[optB88-vdW] K2SnSTe2 in P3m1: conventional cell volume = 197.0 Å³, number of atoms in the cell = 6, volume per atom = 32.83 Å³
[PBE+D3(BJ)] ordered WS0.25Se1.75 in Pm: conventional cell volume = 234.9 Å³, number of atoms in the cell = 12
[PBE] CsK2Sb in Fm-3m: conventional cell volume = 670.4 Å³, number of atoms in the cell = 16
[BEEF-vdW] MgNi3S4 in P-43m: conventional cell volume (8 atoms) = 144.3 Å³